Computed values

At the r2SCAN level, CrVO4-type InPO<sub>4</sub> (No. 63) shows a mean Bader charge (In) of 2.13 e, a mean Bader charge (P) of 3.89 e and a mean Bader charge (O) of -1.51 e.
According to r2SCAN, Ruddlesden–Popper Nd<sub>2</sub>Ti<sub>2</sub>O<sub>5</sub>S<sub>2</sub> (at 300 K) has a median free path (heat carriers) of 14 nm, a median speed (heat carriers) of 3.1 km/s and a median lifetime (heat carriers) of 4.7 ps.
At the r²SCAN+rVV10 level, the 2D heterostructure platinum disulfide/molybdenum disulfide shows a binding energy of 16.15 meV/Å², a spacing of 3.395 Å and an interface dipole of 0.012 eV.
At the HSE06 level, B<sub>Al</sub> in amorphous O-Al-Hf (25 at.% Al and 12.5 at.% Hf, balance O) (mean over sites) (remark: this method failed its lab check; a learned potential made the glass; the carrier often lies away from the defect) shows a transition level above valence band (+1/0) of 0.77 eV, a transition level below conduction band (+1/0) of 4.96 eV, a transition level above valence band (0/-1) of 5.25 eV and a transition level below conduction band (0/-1) of 0.48 eV.
According to r²SCAN+SOC, holes in monoclinic Cu2SiS3 (Cc) has a highest power factor over relaxation time (300 K) of 18 ×10¹⁰ W/(m K² s), a highest power factor over relaxation time (600 K) of 37 ×10¹⁰ W/(m K² s) and a highest power factor over relaxation time (900 K) of 50 ×10¹⁰ W/(m K² s).
At the r2SCAN level, Ag<sub>3</sub>Al<sub>5</sub> (No. 38) shows a reflectance (450 nm) of 76 %, a reflectance (550 nm) of 76 %, a reflectance (633 nm) of 79 % and a reflectance (650 nm) of 80 %.
At the r2SCAN level, TiTa4W5 (P4/mmm) shows a bulk modulus of 243 GPa.
At the r²SCAN with HSE06 band edges level, O vacancy in rhombohedral BaTiO3 (R3m) (in the growth that favours it most) (remark: further charges may be stable) shows a formation energy with Fermi level in mid gap of -2.46 eV.
At the r²SCAN with HSE06 band edges level, InZr on amorphous ZrO2 (remark: a learned potential made the glass; doubtful) shows a hole barrier of 4.10 eV.
According to r²SCAN+rVV10, zirconium(10-10) [P6<sub>3</sub>/mmc]/hafnium oxide (10-1) [P2<sub>1</sub>/c] has a shortest distance across of 2.14 Å and an interface dipole of 0.980 eV.
According to r2SCAN, Ba<sub>5</sub>Au<sub>2</sub>Zn<sub>5</sub> (No. 12) has a states at the Fermi level per eV per atom of its element (Ba 5d) of 0.92, a states at the Fermi level per eV per atom of its element (Au 5d) of 0.045 and a states at the Fermi level per eV per atom of its element (Zn 3d) of 0.004.
According to r2SCAN, the (112) surface of ErPt2Si2 (P4/nmm) (ending in PtSi over Er2Pt2Si2) has an outer atoms move out from slab middle (Si) of -0.10 Å and an outer atoms move out from slab middle (Pt) of -0.29 Å.